Computed values

Task: estimate the r2SCAN result for the (100) surface plane of MgGa2S4 (space group C2/c) (S-terminated, with half a layer of S, S, Ga, 2 Ga, half a layer of S and 2 S beneath, from the bulk band edges).
Answer: surface electron affinity (EA) 3.83 eV

Q: What does r2SCAN give for Nb2Ni2Pd (space group P4/mbm)?
A: The bare conduction-electron plasma energy Ep is 3.56 eV, the lowest unscreened intraband plasma energy over electric-field directions is 3.06 eV, the lowest bulk plasmon energy is 15.48 eV, the solar absorptivity of the opaque material is 42 %, the luminous transmittance T_lum for a 10 nm thin film is 15 % and the hyperbolic window width is 0.00 eV.

Q: What does r2SCAN + SOC give for K2Ce2S5 (space group Cmce)?
A: The bandgap (r2SCAN, SOC included) is 0.59 eV.

Task: estimate the r2SCAN+rVV10 result for Ba3Pt2Sb3 (space group Cmcm).
Answer: imaginary part of the interband dielectric function at 0.5 eV 12, imaginary part of the interband dielectric function at 0.75 eV 9.5, imaginary part of the interband dielectric function at 1 eV 11, imaginary part of the interband dielectric function at 1.25 eV 15, imaginary part of the interband dielectric function at 1.5 eV 14 and imaginary part of the interband dielectric function at 2 eV 15

Q: What does MACE-MPA-0 (machine-learned potential) give for Sc4Co2NiZn (space group R-3m) (uniaxially strained by +4.5% along [1-100])?
A: The strain energy per atom is 10.74 meV per atom and the σ (uniaxial, tension positive) is 4.673 GPa.

Q: What does HSE06 give for a neutral Ge-on-Ni antisite (site 4 of 4) in Ni9Ge2As (space group P4/mmm) (simulation box of 48 atoms)?
A: The average DOS within approximately ±0.4 eV of the Fermi level is 0.407 states/eV per atom.

Task: estimate the r2SCAN result for In2GaAl2P5 (space group I-4m2).
Answer: ΔHf -0.53 eV/atom

Q: What does r2SCAN+rVV10 give for Ca2LaInSe4 (space group P2/m) (temp. 300 K) (remark: These force constants put the top of the spectrum at 230 cm⁻¹, where frozen waves give 243, so the fit is doubtful)?
A: The lattice contribution to the thermal conductivity along a within one grain of size 100 nm is 1.6 W/(m K), the single-grain lattice thermal conductivity κl (b axis, 100 nm grain) is 1.8 W/(m K) and the lattice thermal conductivity along the c axis within a single 100 nm grain is 1.4 W/(m K).